formula  symmetry  theory  result
Ag6MnSe4  I-42m  DFT (r2SCAN)  mean Bader charge (Ag) 0.30 e; mean Bader charge (Mn) 1.08 e; mean Bader charge (Se) -0.71 e
Sr3AgGa  Cmcm  r²SCAN+rVV10  mean Bader charge (Sr) 1.11 e; mean Bader charge (Ag) -1.55 e; mean Bader charge (Ga) -1.80 e